Calculated properties

ordered Hf<sub>1.5</sub>Ti<sub>0.5</sub>SnB<sub>2</sub> (P3m1, #156) by PBEsol -> density 10.33 g/cm3, N(E<sub>F</sub>) 0.23 per eV per atom
Sb2OCl8 (P-1) by r2SCAN+D4 -> density 2.96 g/cm3, signed distance to the hull of all other phases (positive above) 113 meV/atom
Sb2O3 (P42/nmc) by PBE -> density 5.39 g/cm3, signed distance to the hull of all other phases (positive above) 43 meV/atom, energy of cohesion 4.19 eV per atom; vs expt.: Sb2O3 (phase not stated): density 5.76 g/cm³, cohesive energy 4.0547 eV per atom (0 K)
YTi<sub>2</sub>Si<sub>2</sub>C (P4/mmm, #123) by r2SCAN -> density 4.36 g/cm3, energy of cohesion 5.86 eV per atom, N(E<sub>F</sub>) 0.444 per eV per atom
Zr2TiS6 (P-31m) by r2SCAN+rVV10 -> density 3.60 g/cm3, signed distance to the hull of all other phases (positive above) 18 meV/atom, energy of cohesion 5.61 eV per atom
CrSbTe (P2<sub>1</sub>/c, #14) by r2SCAN+rVV10 -> density 6.87 g/cm3, energy of cohesion 3.20 eV per atom, N(E<sub>F</sub>) 0.124 per eV per atom
V4NiB4H (Imm2) by r2SCAN -> density 6.01 g/cm3, signed distance to the hull of all other phases (positive above) 47 meV/atom, energy of cohesion 5.73 eV per atom, N(E<sub>F</sub>) 0.38 per eV per atom
Cs<sub>2</sub>SnI<sub>3</sub>Br<sub>3</sub> (Fmm2, #42) by r2SCAN+rVV10 -> density 4.70 g/cm3, signed distance to the hull of all other phases (positive above) 11 meV/atom, energy of cohesion 2.79 eV per atom
Mg<sub>3</sub>Au<sub>2</sub>In<sub>3</sub> (Pn-3m, #224) by r2SCAN -> density 8.17 g/cm3, energy of cohesion 2.61 eV per atom, N(E<sub>F</sub>) 0.31 per eV per atom
Gd<sub>6</sub>PdGa<sub>3</sub> (Cm, #8) by r2SCAN -> density 7.98 g/cm3, signed distance to the hull of all other phases (positive above) 38 meV/atom, energy of cohesion 4.25 eV per atom, N(E<sub>F</sub>) 0.63 per eV per atom
Sc<sub>2</sub>Cu<sub>2</sub>In (P4/mbm, #127) by r2SCAN -> density 6.16 g/cm3, signed distance to the hull of all other phases (positive above) -50 meV/atom, energy of cohesion 4.07 eV per atom, N(E<sub>F</sub>) 0.69 per eV per atom
U<sub>11</sub>C<sub>4</sub>S<sub>4</sub> (C2/m, #12) by r2SCAN -> density 13.32 g/cm3, signed distance to the hull of all other phases (positive above) 48 meV/atom, energy of cohesion 6.19 eV per atom, N(E<sub>F</sub>) 1.07 per eV per atom
PbMg2I6 (R-3) by vdW-DF-cx -> density 5.10 g/cm3, signed distance to the hull of all other phases (positive above) 10 meV/atom
Cs<sub>2</sub>BaEuI<sub>6</sub> (R3, #146) by PBE -> density 3.79 g/cm3, signed distance to the hull of all other phases (positive above) 24 meV/atom, energy of cohesion 2.97 eV per atom
SrF (P4/nmm, #129) by vdW-DF3-opt2 -> density 3.34 g/cm3, signed distance to the hull of all other phases (positive above) 57 meV/atom, N(E<sub>F</sub>) 0.35 per eV per atom
RbAgC<sub>2</sub> (P-6m2, #187) by r2SCAN -> density 2.74 g/cm3, signed distance to the hull of all other phases (positive above) 412 meV/atom, energy of cohesion 4.33 eV per atom